Calculations on monoclinic Al4 As3 Ga2 P3 (space group Cm, No. 8) with MACE-MPA-0 (machine-learned potential) yield an elastic Debye temperature of 397.5 K.
With DFT-PBEsol, we obtain for La3NAs2 (space group Immm) an elastic Debye temperature of 292.2 K.
Calculations on rhombohedral Ag1 F6 K1 (space group R-3m, No. 166) with DFT-PBEsol yield an elastic Debye temperature of 185.1 K.
Calculations on TaW7 (space group Immm) with DFT-PBEsol yield an elastic Debye temperature of 370.1 K.
Calculations on Be2CuInTe4 (space group I-42m) with DFT-r2SCAN yield an elastic Debye temperature of 254.9 K.
Calculations on monoclinic Be2 P3 Sb1 Si2 (space group C2, No. 5) (on the lattice of Be2Si2P3As) with DFT-PBEsol yield an elastic Debye temperature of 549.1 K.
With PET-OMat-S (machine-learned potential), we obtain for monoclinic Ca2 Hf1 N4 Zr1 (space group P2/m, No. 10) an elastic Debye temperature of 612.0 K.
Calculations on orthorhombic O8 Pb1 Si1 Sn5 (space group Imm2, No. 44) with MACE-MPA-0+D3(BJ) (machine-learned potential) yield an elastic Debye temperature of 173.1 K.